First-principles data

compound; space group; functional; result
ScMn2GeC; Cmcm; r²SCAN; "energy above the ground-state hull 94 meV/atom; cohesive energy 4.75 eV/atom; electronic DOS g(EF) 0.36 per eV per atom; bare Sommerfeld coefficient 4.25 mJ/(mol K²); ρ 5.77 g/cc"
PdAu6Al2; C2/m; r²SCAN; "energy above the ground-state hull 49 meV/atom; cohesive energy 3.81 eV/atom; electronic DOS g(EF) 0.26 per eV per atom; bare Sommerfeld coefficient 5.49 mJ/(mol K²); ρ 14.98 g/cc; formation energy E_f calculated with spin–orbit coupling (SOC) -0.290 eV/atom"